DFT results

formula  symmetry  method  result
YRh5In4  P4/mmm, tetragonal  r²SCAN  ΔE_hull 67 meV per atom; E_coh per atom 4.67 eV/atom; electronic density of states at the Fermi level N(EF) 0.55 per eV per atom; Sommerfeld constant without mass enhancement 13.0 mJ/(mol K²); ρ 10.31 g/cc
CaPd3Zn2  P6/mmm, hexagonal  r²SCAN  ΔE_hull 9 meV per atom; E_coh per atom 3.54 eV/atom; electronic density of states at the Fermi level N(EF) 0.29 per eV per atom; Sommerfeld constant without mass enhancement 4.08 mJ/(mol K²); ρ 7.69 g/cc
PtZn8  I4/mmm, tetragonal  r²SCAN  ΔE_hull 62 meV per atom; E_coh per atom 2.10 eV/atom; electronic density of states at the Fermi level N(EF) 0.22 per eV per atom; Sommerfeld constant without mass enhancement 4.77 mJ/(mol K²); ρ 9.47 g/cc; ΔHf (incl. SOC) -0.153 eV/atom
Co5Rh  Cmmm, orthorhombic  r²SCAN  ΔE_hull 17 meV per atom; E_coh per atom 4.84 eV/atom; electronic density of states at the Fermi level N(EF) 0.76 per eV per atom; Sommerfeld constant without mass enhancement 10.68 mJ/(mol K²); ρ 9.56 g/cc
hexagonal CoNiP  -  r²SCAN  ΔE_hull 0.0 meV per atom; E_coh per atom 4.76 eV/atom; electronic density of states at the Fermi level N(EF) 0.28 per eV per atom; Sommerfeld constant without mass enhancement 1.98 mJ/(mol K²); ρ 7.81 g/cc
SrCaBi  P4/nmm, tetragonal  r2SCAN+rVV10  ΔE_hull 66 meV per atom; E_coh per atom 3.17 eV/atom; electronic density of states at the Fermi level N(EF) 0.12 per eV per atom; Sommerfeld constant without mass enhancement 0.87 mJ/(mol K²); ρ 5.26 g/cc; ΔHf (incl. SOC) -0.915 eV/atom
CaNi2Sn  Pmma  r²SCAN  ΔE_hull 44 meV per atom; E_coh per atom 3.99 eV/atom; electronic density of states at the Fermi level N(EF) 0.78 per eV per atom; Sommerfeld constant without mass enhancement 7.32 mJ/(mol K²); ρ 6.31 g/cc; ΔHf (incl. SOC) -0.334 eV/atom
Tl4MnSc3Se8  R-3m  r2SCAN+rVV10  ΔE_hull 17 meV per atom; E_coh per atom 4.19 eV/atom; electronic density of states at the Fermi level N(EF) 0.20 per eV per atom; Sommerfeld constant without mass enhancement 7.5 mJ/(mol K²); ρ 6.78 g/cc; ΔHf (incl. SOC) -1.210 eV/atom
CuAu5  P4/mmm, tetragonal  r²SCAN  ΔE_hull 1 meV per atom; E_coh per atom 3.52 eV/atom; electronic density of states at the Fermi level N(EF) 0.28 per eV per atom; Sommerfeld constant without mass enhancement 3.96 mJ/(mol K²); ρ 17.54 g/cc; ΔHf (incl. SOC) -0.024 eV/atom
TaAu3Zn2  P4/mmm, tetragonal  r²SCAN  ΔE_hull 36 meV per atom; E_coh per atom 3.70 eV/atom; electronic density of states at the Fermi level N(EF) 0.34 per eV per atom; Sommerfeld constant without mass enhancement 4.80 mJ/(mol K²); ρ 15.42 g/cc; ΔHf (incl. SOC) -0.186 eV/atom
Y2CuZn3  Pmm2, orthorhombic  r²SCAN  ΔE_hull 19 meV per atom; E_coh per atom 3.14 eV/atom; electronic density of states at the Fermi level N(EF) 0.72 per eV per atom; Sommerfeld constant without mass enhancement 10.14 mJ/(mol K²); ρ 6.20 g/cc
MgRhZn6  P6/mmm  r²SCAN  ΔE_hull 99 meV per atom; E_coh per atom 2.17 eV/atom; electronic density of states at the Fermi level N(EF) 0.36 per eV per atom; Sommerfeld constant without mass enhancement 6.80 mJ/(mol K²); ρ 7.28 g/cc